At the HSE06 level, triclinic Cu3MnV4O14 (P1) shows a maximum absolute site-projected moment within Mn spheres of 4.03 μB and a maximum absolute site-projected moment within Cu spheres of 0.76 μB. At the HSE06 level, trigonal Y2N (P-3m1) shows a maximum absolute site-projected moment within Y spheres of 0.15 μB. At the HSE06 level, tetragonal Sr3Fe2RuO9 (P4/mmm) shows a maximum absolute site-projected moment within Fe spheres of 3.67 μB, a maximum absolute site-projected moment within Ru spheres of 1.55 μB and a maximum absolute site-projected moment within O spheres of 0.22 μB. According to HSE06, Bi2FeF8 (C2/m) has a maximum absolute site-projected moment within Fe spheres of 3.45 μB.